With r2SCAN, we obtain for Ti2WCo3Ge3 (Amm2, orthorhombic) (remark: doubtful) a unit cell volume (18 atoms) of 241.2 Å³.
With r²SCAN+rVV10, we obtain for half-Heusler MgPtSb a cell volume (12 atoms) of 246.6 Å³.
Calculations on wurtzite AlP (P63mc) with BLYP yield a unit cell volume (4 atoms) of 88.35 Å³.
With MACE-MPA-0 (machine-learned potential), we obtain for MgPbO3 (R3c, rhombohedral) a volume of the conventional unit cell (hexagonal axes, Z = 6) of 375.0 Å³ and a volume per atom of 12.50 Å³.
With r²SCAN+D3(BJ), we obtain for N3Cl (chlorine azide) (Cmc2_1, orthorhombic) a conventional cell volume of 271.4 Å³ and a number of formula units Z of 4.
Calculations on V2Sn2S7Se (P3m1) with PBE+D3(BJ) yield a unit cell volume (12 atoms) of 239.3 Å³.
With r2SCAN, we obtain for Mg4Sb2O9 (P-1, triclinic) a cell volume of 325.8 Å³, a number of formula units Z of 2 and a volume per atom of 10.86 Å³.
Calculations on In3AlP2Sb2 (P3m1, trigonal) with r²SCAN+SOC yield a unit-cell volume of 230.2 Å³, a number of atoms in the cell of 8 and a volume per atom of 28.78 Å³.
Calculations on BaZrO3 (BZO) (R-3, rhombohedral) with rev-vdW-DF2 yield a cell volume V (hexagonal axes, 30 atoms) of 490.8 Å³ and a volume per atom of 16.36 Å³.
Calculations on La2YAl3O9 (P4/mmm, tetragonal) with PBE yield a cell volume V (15 atoms) of 162.1 Å³.
With r2SCAN, we obtain for Cd2SeS (P3m1) a conventional cell volume of 108.4 Å³, a number of atoms in the cell of 4 and a volume per atom of 27.09 Å³.
Calculations on RhNiMg2 (P4/mmm, tetragonal) with r2SCAN yield a conventional cell volume (4 atoms) of 56.85 Å³.
Calculations on γ-titanium aluminide with r2SCAN yield a volume of the unit cell of 32.18 Å³, a number of atoms in the cell of 2 and a volume per atom of 16.09 Å³.
Calculations on Na6O(CO3)2 (R-3, rhombohedral) with r2SCAN yield a unit cell volume (hexagonal axes) of 589.0 Å³, a number of atoms in the cell of 45 and a volume per atom of 13.09 Å³.
Calculations on SnP3 (tin triphosphide) (Pmm2, orthorhombic) with HSE06 yield a unit cell volume of 75.71 Å³ and a number of formula units Z of 1.
With OFR2, we obtain for CoRuNiSi6 (P3m1, trigonal) a conventional cell volume of 120.4 Å³ and a number of formula units Z of 1.